First-principles data

Compound & Symmetry & Method & Cell volume per atom [A^3/atom] \\
\hline
Sr2NiRh & Amm2 & r2SCAN & 26.6 \\